{"formula": "monoclinic Ba3In2P4", "sg": "C2/c, no. 15", "case": "Ba antisite on the In site", "xc": "r2SCAN+rVV10 with HSE06 band edges", "(−/+) CTL above the VBM [eV]": 0.65, "(−/+) CTL below the CBM [eV]": 1.17}
{"formula": "wurtzite GaN", "case": "substitutional C impurity at the Ga site paired with the N vacancy", "xc": "r2SCAN", "remark": "C_Ga–v_N can rearrange into a lower defect; at or just beyond a band edge in HSE06", "(−/0) CTL above the VBM [eV]": 2.52}
{"formula": "monoclinic Mg2HgSe3", "sg": "Cc, no. 9", "case": "Hg antisite on the Mg site, site at 0 0.08 0, multiplicity 4, Wyckoff letter a", "xc": "r2SCAN+rVV10 with HSE06 band edges", "(0/2+) CTL above the VBM [eV]": 0.18, "(0/2+) CTL below the CBM [eV]": 2.02}
{"formula": "monoclinic HfO2", "sg": "P21/c", "case": "La on Hf's site next to interstitial Li", "xc": "HSE06", "(+/2+) CTL above the VBM [eV]": 0.17, "(+/2+) CTL below the CBM [eV]": 5.52, "(0/+) CTL above the VBM [eV]": 0.62, "(0/+) CTL below the CBM [eV]": 5.06}
{"formula": "rhombohedral CaCN2", "sg": "R-3m, no. 166", "case": "substitutional O impurity at the N site", "xc": "r2SCAN with HSE06 band edges", "remark": "further charges may be stable", "(0/+) CTL above the VBM [eV]": 2.96, "(0/+) CTL below the CBM [eV]": 1.86, "(−/0) CTL above the VBM [eV]": 2.98, "(−/0) CTL below the CBM [eV]": 1.84}
{"formula": "pyrite-type MgO2", "case": "substitutional F impurity at the O site", "xc": "DD-RSH-CAM", "(−/0) CTL above the VBM [eV]": 4.61, "(−/0) CTL below the CBM [eV]": 4.67}
{"formula": "alpha-Al2O3", "sg": "R-3c", "case": "C on Al's site next to a vacancy of O", "xc": "r2SCAN", "remark": "C_Al–v_O(-2) can rearrange into a lower defect; C_Al–v_O(-4) can rearrange into a lower defect; C_Al–v_O(-4) may not be converged; C_Al–v_O can rearrange into a lower defect; the host may rearrange around C_Al–v_O(-4)", "(4−/2−) CTL above the VBM [eV]": 6.24}
{"formula": "scheelite-type SrCrO4", "case": "substitutional Cl impurity at the O site", "xc": "HSE06", "remark": "further charges may be stable", "(0/+) CTL above the VBM [eV]": 1.78, "(0/+) CTL below the CBM [eV]": 2.07}
{"formula": "low quartz (SiO2)", "case": "substitutional C impurity at the Si site paired with the O vacancy", "xc": "HSE06", "(2−/−) CTL above the VBM [eV]": 7.57, "(2−/−) CTL below the CBM [eV]": 0.21}
{"formula": "Be2Si2As3P", "sg": "C2", "case": "interstitial H", "xc": "r2SCAN with HSE06 band edges", "(−/+) CTL above the VBM [eV]": 0.97, "(−/+) CTL below the CBM [eV]": 0.63}
{"formula": "orthorhombic YPS", "sg": "Pnma, no. 62", "case": "substitutional Br impurity at the S site, Wyck. 4c, x/a = 0.49, y/b = 0.25, z/c = 0.69", "xc": "HSE06", "(0/+) CTL above the VBM [eV]": 0.89, "(0/+) CTL below the CBM [eV]": 0.01}
{"formula": "triclinic FeSi4P4", "sg": "P1, no. 1", "case": "P vacancy, site at 0.76 0.64 0.56, multiplicity 1, Wyckoff letter a", "xc": "r2SCAN with HSE06 band edges", "remark": "further charges may be stable", "(0/+) CTL above the VBM [eV]": 1.29, "(0/+) CTL below the CBM [eV]": 0.58, "(−/0) CTL above the VBM [eV]": 1.45, "(−/0) CTL below the CBM [eV]": 0.42, "(2−/−) CTL above the VBM [eV]": 1.73, "(2−/−) CTL below the CBM [eV]": 0.14}
{"formula": "monoclinic Ge2SiAs3", "sg": "C2/m, no. 12", "case": "substitutional O impurity at the As site, atomic position 4i: 0.34, 0, 0.33", "xc": "r2SCAN+rVV10 with HSE06 band edges", "(0/+) CTL above the VBM [eV]": 0.17, "(0/+) CTL below the CBM [eV]": 0.93, "(−/0) CTL above the VBM [eV]": 0.44, "(−/0) CTL below the CBM [eV]": 0.66}
{"formula": "monoclinic Zr3O3N2", "sg": "Cm, no. 8", "case": "substitutional C impurity at the O site, site at 0.55 0 0.01, multiplicity 2, Wyckoff letter a", "xc": "r2SCAN with HSE06 band edges", "remark": "further charges may be stable", "(3+/4+) CTL above the VBM [eV]": 1.05, "(3+/4+) CTL below the CBM [eV]": 2.82, "(2+/3+) CTL above the VBM [eV]": 1.14, "(2+/3+) CTL below the CBM [eV]": 2.74, "(2−/2+) CTL above the VBM [eV]": 1.76, "(2−/2+) CTL below the CBM [eV]": 2.12}
{"formula": "monoclinic BiIn2GaS6", "sg": "P2_1/m, no. 11", "case": "substitutional vanadium impurity at the Ga site", "xc": "r2SCAN+rVV10 with HSE06 band edges", "(+/2+) CTL above the VBM [eV]": 0.92, "(+/2+) CTL below the CBM [eV]": 1.80, "(0/+) CTL above the VBM [eV]": 1.09, "(0/+) CTL below the CBM [eV]": 1.63, "(−/0) CTL above the VBM [eV]": 2.37, "(−/0) CTL below the CBM [eV]": 0.35}
{"formula": "β-Ga2O3", "sg": "C2/m, no. 12", "case": "substitutional In impurity at the Ga site paired with a substitutional N impurity at the O site", "xc": "PBE0", "remark": "In_Ga–N_O(+5) can rearrange into a lower defect; the host may rearrange around In_Ga–N_O(+5); In_Ga–N_O(+5) may not be converged; In_Ga–N_O(+4) can rearrange into a lower defect; In_Ga–N_O(+4) has rearranged away from the named sites; In_Ga–N_O(+4) may not be converged; the host may rearrange around In_Ga–N_O(+4)", "(4+/5+) CTL above the VBM [eV]": 0.76}